- cubic HfRu(100) deposited on cubic BN(100), lattice match 2: r²SCAN+rVV10 (remark: this method failed a lab check: work of separation) work of separation 4.77 J/m²
- cubic Si(110) deposited on tetragonal ZnGeAs₂(110): r²SCAN+rVV10 work of separation 2.42 J/m², shortest distance across 2.36 Å, interface dipole 0.19 eV
- I4/mcm TiSb2(101) on P-4m2 HgCdTe2(100) [zincblende (110)]: r²SCAN+rVV10 (remark: this method failed a lab check: work of separation) work of separation 0.78 J/m²
- rhombohedral RbPrSe₂(101̄4) deposited on cubic Ge(100): r²SCAN+rVV10 work of separation 0.778 J/m², shortest distance across 2.54 Å, interface dipole -1.28 eV
- marcasite-type NiSb₂(101) deposited on rhombohedral CuAlO₂(011̄2): r²SCAN+rVV10 (remark: this method failed a lab check: work of separation) work of separation 0.562 J/m²
- Cd(0001) on SrHfO3(001) (orthorhombic perovskite structure): r²SCAN+rVV10 (remark: this method failed a lab check: a work of adhesion's change between two substrates) work of separation 0.66 J/m², work of adhesion (at most twice the metal's surface energy) 0.66 J/m², contact angle 64 degrees
- P63/mmc WS2(0001) on P4/nmm CaHCl(001): r²SCAN+rVV10 work of separation 0.237 J/m², shortest distance across 3.42 Å, interface dipole 0.0403 eV
- cubic Si(100) deposited on cubic SrZrO₃(100): r²SCAN+rVV10 work of separation 1.30 J/m², shortest distance across 1.70 Å, interface dipole 3.32 eV
- cubic Ir(111) deposited on hexagonal NbSe₂(0001): r²SCAN+rVV10 work of separation 1.49 J/m², shortest distance across 2.48 Å, contact potential -0.147 eV
- R-3m RbSmO2(10-14) on I-42d CuInSe2(101): r²SCAN+rVV10 work of separation 0.517 J/m², shortest distance across 1.80 Å, interface dipole -1.93 eV
- P4/nmm LaOF(101) on Pnma MoO3(100): r²SCAN+rVV10 work of separation 0.402 J/m², shortest distance across 2.70 Å, interface dipole -0.546 eV
- α-Ti₃SiC₂(0001) deposited on fcc Pd(111): r²SCAN+rVV10 work of separation 5.55 J/m², shortest distance across 2.35 Å, contact potential -0.582 eV
- body-centered tetragonal In(101) deposited on tetragonal TaP(101), lattice match 4: r²SCAN+rVV10 work of separation 1.89 J/m², shortest distance across 2.83 Å, contact potential -0.773 eV
- I-43d Bi4Si3O12(100) on Fm-3m PbTe(100): r²SCAN+rVV10 work of separation 0.355 J/m², shortest distance across 2.18 Å, interface dipole -0.247 eV
- tetragonal Cr₅B₃(112) deposited on rhombohedral Sb₂Te₃(0001): r²SCAN+rVV10 (remark: this method failed a lab check: work of separation) work of separation 2.78 J/m²
- cubic LiCl(100) deposited on α-CdP₂(010), lattice match 2: r²SCAN+rVV10 work of separation 0.261 J/m², shortest distance across 2.76 Å, interface dipole -0.710 eV
- antifluorite Na₂Te(111) deposited on orthorhombic SrCaSi(100): r²SCAN+rVV10 work of separation 0.891 J/m², shortest distance across 3.03 Å, interface dipole -0.198 eV
- tetragonal ZrO₂(100) deposited on cubic ScAuSn(110): r²SCAN+rVV10 work of separation 1.87 J/m², shortest distance across 2.09 Å, interface dipole -2.11 eV
- tetragonal HfSiS(001) deposited on cubic BaNbO₃(100): r²SCAN+rVV10 work of separation 1.21 J/m², shortest distance across 3.10 Å, contact potential 2.74 eV
- hexagonal SrIn₂P₂(0001) deposited on rhombohedral KLaTe₂(0001): r²SCAN+rVV10 work of separation 0.20 J/m², shortest distance across 3.42 Å, interface dipole 1.53 eV
- cubic BaSe(100) deposited on cubic PbSe(100): r²SCAN+rVV10 work of separation 0.49 J/m², shortest distance across 3.24 Å, interface dipole -0.79 eV
- bcc Nb(110) deposited on fluorite-type PtIn₂(111): r²SCAN+rVV10 work of separation 2.59 J/m², shortest distance across 2.71 Å, contact potential 0.408 eV
- Cm InGa3N4(010) [wurtzite (11-20)] on F-43m AlP(100): r²SCAN+rVV10 work of separation 2.20 J/m², shortest distance across 1.85 Å, interface dipole -0.25 eV
- fcc Ni(100) deposited on cubic TiC(100): r²SCAN+rVV10 work of separation 3.50 J/m², shortest distance across 1.99 Å, contact potential 0.54 eV
- fcc Pd(100) deposited on tetragonal FePd(001): r²SCAN+rVV10 work of separation 5.78 J/m², shortest distance across 2.63 Å, contact potential 0.751 eV
- cubic Y₂O₃(110) deposited on cubic CdSe(110): r²SCAN+rVV10 work of separation 0.648 J/m², shortest distance across 2.20 Å, interface dipole -1.47 eV
- Pnma SrV2O6(100) on Fd-3m C(110): r²SCAN+rVV10 work of separation 0.586 J/m², shortest distance across 1.38 Å, interface dipole 0.972 eV
- rhombohedral Pt₃Te₄(0001) deposited on tetragonal ZnSnAs₂(110): r²SCAN+rVV10 (remark: this method failed a lab check: work of separation) work of separation 0.48 J/m²
- tetragonal Hf₃Ge₂(100) deposited on tetragonal Ca₄As₂O(001): r²SCAN+rVV10 (remark: this method failed a lab check: work of separation) work of separation 1.38 J/m²
- α-Al(111) deposited on cubic BAs(110): r²SCAN+rVV10 (remark: this method failed a lab check: work of separation) work of separation 1.29 J/m²
- cubic MgTe₂(110) deposited on monoclinic As₂Te₃(001): r²SCAN+rVV10 work of separation 0.35 J/m², shortest distance across 2.83 Å, interface dipole 0.36 eV
- LaAlO₃(101̄0) covered by Au(111): r²SCAN+rVV10 (remark: this method failed a lab check: a work of adhesion's change between two substrates) work of separation 0.790 J/m², work of adhesion (at most twice the metal's surface energy) 0.785 J/m², contact angle 111 degrees